Calculated properties

Formula	Symmetry	Functional	Remark	Result
Hf3Cu2Ge3	Cmcm, #63	DFT-r2SCAN	-	unit cell volume (Z = 4) 521.6 Å³
ScYAl2N4	P4/mmm	SCAN	-	unit cell volume (8 atoms) 88.63 Å³
Zn2InGaO5	P63/mmc, #194	DFT-HSE06	-	unit cell volume (18 atoms) 211.5 Å³
In3V3N8	P-6	PET-OMat-S (machine-learned potential)	-	unit cell volume 212.4 Å³; number of atoms in the cell 14
NbCoPdSi2	I-4m2, #119	DFT-r2SCAN	-	unit cell volume (10 atoms) 139.6 Å³; volume per atom 13.96 Å³
Al3SiBC2	R3m	HSEsol	-	unit cell volume (hexagonal axes) 239.0 Å³; number of formula units Z 3
PbCdSn2Te3Se	Pmmm	DFT-HSE06	-	unit cell volume (8 atoms) 244.0 Å³; volume per atom 30.49 Å³
Zr3CoSi3	C2/m, #12	DFT-r2SCAN	-	unit cell volume 461.2 Å³; number of atoms in the cell 28
Ga2SiS	I-42d	DFT-HSE06	doubtful: two programs disagree under PBEsol	unit cell volume (16 atoms) 346.6 Å³
Cu2BrI	Pmc21, #26	GFN1-xTB (tight binding)	-	unit cell volume 217.3 Å³; number of formula units Z 2
NaHgSbS4	I-4, #82	HSE12s	-	unit cell volume 418.4 Å³; number of formula units Z 2
C10H28N32O8	P-1, #2	r2SCAN+rVV10	-	unit cell volume (78 atoms) 663.8 Å³